Compound	Space group	Theory	P_sp [μC/cm²]
NaAcGeS4	P21	r²SCAN, at 0 K, by one route	2.5
BiGaO3	Cm	r²SCAN, at 0 K, by one route	153.0